crystal; symmetry; theory; magnetic moment [μB per atom]
rhombohedral hafnium titanium chromium nitride (Hf2Ti2Cr3N7); R3m, no. 160; PBEsol; 0.4
Ra3(AsO4)2; P-3; r²SCAN; 0.0
orthorhombic strontium zinc silicide (Sr2ZnSi); Amm2, no. 38; r²SCAN; 0.1
orthorhombic Fe6BC; Pmc2_1, no. 26; r²SCAN; 1.8